DFT results

| crystal | space group | functional | remark | result |
|---|---|---|---|---|
| molybdenum(VI) oxide | P2$_1$/c | r2SCAN+rVV10 | - | conventional cell volume (Z = 4) 192.5 Å³ |
| Mo4 S7 Se1 | Pm | GFN1-xTB (tight binding) | doubtful: it relaxed to a cell whose proportions differ from the given one's by over 8% | conventional cell volume (12 atoms) 218.4 Å³ |
| Al2 Ir1 Pt1 Sn2 Y3 | Amm2 | r2SCAN | - | conventional cell volume (Z = 2) 389.3 Å³ |
| rhombohedral BTO | - | rigid-ion Morse (force field) | doubtful | conventional cell volume (hexagonal axes, 15 atoms) 192.3 Å³ |
| La11Co4Ge6 | C2/m | r2SCAN | - | conventional cell volume 1118 Å³; number of formula units Z 2 |
| cubic HfO2 | Fm-3m | PBE | - | conventional cell volume (12 atoms) 130.5 Å³ |
| ferroelectric CDP | - | PET-OMat-S (machine-learned potential) | - | conventional cell volume (16 atoms) 249.5 Å³ |
| Pr1 Tl2 | Cmmm | r2SCAN | - | conventional cell volume (Z = 4) 346.6 Å³ |
| Ge2 Pd1 Ta1 | P4/nmm | r2SCAN+SOC | - | conventional cell volume (8 atoms) 128.2 Å³ |
| K1 O2 Rb1 Zn1 | I4mm | MACE-MPA-0 (machine-learned potential) | - | conventional cell volume 231.7 Å³; number of formula units Z 2; volume per atom 23.17 Å³ |
| H2 S1 Sr2 | P$\bar{3}$m1 | r2SCAN | - | conventional cell volume (5 atoms) 106.0 Å³ |
| Au1 Hf2 | I4/mmm | SevenNet-l3i5 (machine-learned potential) | - | conventional cell volume (6 atoms) 123.8 Å³; volume per atom 20.64 Å³ |
| Cs3Co2O5 | P1 | r2SCAN+U | - | conventional cell volume (Z = 1) 199.5 Å³ |
| Al1 Ga1 Mo1 | Cmcm | r2SCAN+rVV10 | - | conventional cell volume (Z = 4) 178.7 Å³ |
| Rb2 Se2 Te1 Ti1 | C2/m | r2SCAN+rVV10 | - | conventional cell volume (24 atoms) 875.3 Å³; volume per atom 36.47 Å³ |
| Ga3 O6 Sc1 | Cm | PBEsol | - | conventional cell volume 211.1 Å³; number of atoms in the cell 20; volume per atom 10.56 Å³ |
| Bi2 Na3 Pu1 Te6 | C2/m | r2SCAN+rVV10 | - | conventional cell volume 777.4 Å³; number of atoms in the cell 24 |
| Ag2 B1 K1 N2 | I4/mmm | PBEsol | - | conventional cell volume (12 atoms) 175.4 Å³ |
| Br6 Ca1 Pb2 | C2/m | LDA | - | conventional cell volume 558.2 Å³; number of atoms in the cell 18 |
| Br1 I1 Nb1 Se2 | P$\bar{1}$ | r2SCAN+D3(BJ) | - | conventional cell volume (10 atoms) 280.4 Å³ |
| B2 Ba1 Rh3 | P6/mmm | r2SCAN | - | conventional cell volume (Z = 1) 84.48 Å³ |
| Mn3Co4Al | Im-3m | r2SCAN | - | conventional cell volume 182.4 Å³; number of atoms in the cell 16 |
| MnP-type platinum monogermanide | - | HSE06 | - | conventional cell volume 130.0 Å³; number of formula units Z 4 |
| Ge1 Si3 Sn4 | Cm | r2SCAN+rVV10 | - | conventional cell volume 436.9 Å³; number of formula units Z 2 |